First-principles data

Within r2SCAN+U+rVV10, CsZn2CrBr8 (R-3) is found to have a 4p orbital population per Br atom (occupied states) of 5.5 and a centre of gravity of the occupied Br 4p states with respect to the top of the valence band of -1.92 eV. LaPd2Ge2 (I4/mmm) was studied in r2SCAN meta-GGA, where its 5d orbital population per La atom (occupied states) equals 2.0, its barycentre of the filled part of the La 5d band referenced to the Fermi energy equals -2.39 eV, its 4f orbital population per La atom (occupied states) equals 0.2, its barycentre of the filled part of the La 4f band referenced to the Fermi energy equals -2.10 eV, its 4d orbital population per Pd atom (occupied states) equals 9.3 and its barycentre of the filled part of the Pd 4d band referenced to the Fermi energy equals -3.34 eV. CuMn2GeS4 (I-42m) was studied in r2SCAN meta-GGA, where its 4p orbital population per Ge atom (occupied states) equals 2.0, its 3p orbital population per S atom (occupied states) equals 4.9 and its barycentre of the filled part of the S 3p band referenced to the Fermi energy equals -4.48 eV. Ti2ZnGa3 (Cmmm) was studied in r2SCAN meta-GGA, where its 4p orbital population per Ga atom (occupied states) equals 2.5 and its barycentre of the filled part of the Ga 4p band referenced to the Fermi energy equals -3.64 eV. Within r2SCAN meta-GGA, VMn2As (Fm-3m) is found to have a 4p orbital population per As atom (occupied states) of 4.0 and a barycentre of the filled part of the As 4p band referenced to the Fermi energy of -5.39 eV. Within r2SCAN meta-GGA, V4Cr3Al (P4/mmm) is found to have a 3d orbital population per V atom (occupied states) of 3.9, a barycentre of the filled part of the V 3d band referenced to the Fermi energy of -1.63 eV, a 3d orbital population per Cr atom (occupied states) of 5.2, a barycentre of the filled part of the Cr 3d band referenced to the Fermi energy of -1.67 eV, a 3p orbital population per Al atom (occupied states) of 2.6 and a barycentre of the filled part of the Al 3p band referenced to the Fermi energy of -2.73 eV. Rh4CuAl5 (P4/mmm) was studied in r2SCAN meta-GGA, where its 4d orbital population per Rh atom (occupied states) equals 8.5, its barycentre of the filled part of the Rh 4d band referenced to the Fermi energy equals -3.51 eV, its 3d orbital population per Cu atom (occupied states) equals 9.7, its barycentre of the filled part of the Cu 3d band referenced to the Fermi energy equals -4.11 eV, its 3p orbital population per Al atom (occupied states) equals 2.1 and its barycentre of the filled part of the Al 3p band referenced to the Fermi energy equals -4.73 eV. Within r2SCAN meta-GGA, CuIn5S8 (F-43m) is found to have a 3d orbital population per Cu atom (occupied states) of 9.8, a centre of gravity of the occupied Cu 3d states with respect to the top of the valence band of -1.07 eV, a 5s orbital population per In atom (occupied states) of 0.9, a centre of gravity of the occupied In 5s states with respect to the top of the valence band of -6.55 eV, a 5p orbital population per In atom (occupied states) of 1.5 and a 3p orbital population per S atom (occupied states) of 4.7. Within r2SCAN meta-GGA, Ca3NiCu2 (Pnma) is found to have a 3d orbital population per Ni atom (occupied states) of 9.1, a barycentre of the filled part of the Ni 3d band referenced to the Fermi energy of -1.48 eV, a 3d orbital population per Cu atom (occupied states) of 9.9 and a barycentre of the filled part of the Cu 3d band referenced to the Fermi energy of -2.96 eV. Within r2SCAN meta-GGA, CaAgSi2 (Pnma) is found to have a 4d orbital population per Ag atom (occupied states) of 9.8, a barycentre of the filled part of the Ag 4d band referenced to the Fermi energy of -5.54 eV, a 3p orbital population per Si atom (occupied states) of 3.4 and a barycentre of the filled part of the Si 3p band referenced to the Fermi energy of -3.38 eV. Within r2SCAN meta-GGA, Mg3Hf2TaN6 (C2/m) is found to have a 5d orbital population per Hf atom (occupied states) of 2.1, a barycentre of the filled part of the Hf 5d band referenced to the Fermi energy of -5.35 eV, a 5d orbital population per Ta atom (occupied states) of 2.9, a barycentre of the filled part of the Ta 5d band referenced to the Fermi energy of -5.31 eV, a 2p orbital population per N atom (occupied states) of 4.5 and a barycentre of the filled part of the N 2p band referenced to the Fermi energy of -4.80 eV. YTi3Bi4 (Fmmm) was studied in r2SCAN meta-GGA, where its 4d orbital population per Y atom (occupied states) equals 2.2, its barycentre of the filled part of the Y 4d band referenced to the Fermi energy equals -2.30 eV, its 3d orbital population per Ti atom (occupied states) equals 3.0, its barycentre of the filled part of the Ti 3d band referenced to the Fermi energy equals -1.52 eV, its 6s orbital population per Bi atom (occupied states) equals 1.7 and its barycentre of the filled part of the Bi 6s band referenced to the Fermi energy equals -11.39 eV. Within r2SCAN+rVV10, Ba4P2I (R-3m) is found to have a 5p orbital population per Ba atom (occupied states) of 6.0, a barycentre of the filled part of the Ba 5p band referenced to the Fermi energy of -14.22 eV, a 3p orbital population per P atom (occupied states) of 5.0, a barycentre of the filled part of the P 3p band referenced to the Fermi energy of -1.81 eV, a 5p orbital population per I atom (occupied states) of 5.7 and a barycentre of the filled part of the I 5p band referenced to the Fermi energy of -4.90 eV. Co2NiSi (I-4m2) was studied in r2SCAN meta-GGA, where its 3d orbital population per Co atom (occupied states) equals 7.9, its barycentre of the filled part of the Co 3d band referenced to the Fermi energy equals -2.42 eV, its 3d orbital population per Ni atom (occupied states) equals 8.9, its barycentre of the filled part of the Ni 3d band referenced to the Fermi energy equals -2.49 eV, its 3p orbital population per Si atom (occupied states) equals 3.2 and its barycentre of the filled part of the Si 3p band referenced to the Fermi energy equals -5.07 eV. Within r2SCAN+rVV10, Rb2BaSrBr6 (P21/c) is found to have a 4p orbital population per Rb atom (occupied states) of 6.0, a centre of gravity of the occupied Rb 4p states with respect to the top of the valence band of -8.75 eV, a 5p orbital population per Ba atom (occupied states) of 6.0, a centre of gravity of the occupied Ba 5p states with respect to the top of the valence band of -10.73 eV, a 4p orbital population per Br atom (occupied states) of 5.8 and a centre of gravity of the occupied Br 4p states with respect to the top of the valence band of -0.64 eV. Ag8ZnAl2 (C2/m) was studied in r2SCAN meta-GGA, where its 4d orbital population per Ag atom (occupied states) equals 9.8, its barycentre of the filled part of the Ag 4d band referenced to the Fermi energy equals -5.27 eV, its 3d orbital population per Zn atom (occupied states) equals 10, its barycentre of the filled part of the Zn 3d band referenced to the Fermi energy equals -7.73 eV, its 3p orbital population per Al atom (occupied states) equals 2.7 and its barycentre of the filled part of the Al 3p band referenced to the Fermi energy equals -3.66 eV.